First-principles data

* Y-Hf-Ir compound YHfIr2 (#123): r²SCAN (remark: metallic, and in good metals electrons carry most of the heat) Wiedemann–Franz electronic thermal conductivity at 300 K 32 W/(m K), Pugh's ratio B/G 2.87, compressional wave velocity 4.13 km s⁻¹, shear-wave speed c_s 2.01 km s⁻¹, average sound velocity 2.26 km s⁻¹, Debye temperature 254 K, κ_L,min 0.64 W/(m K)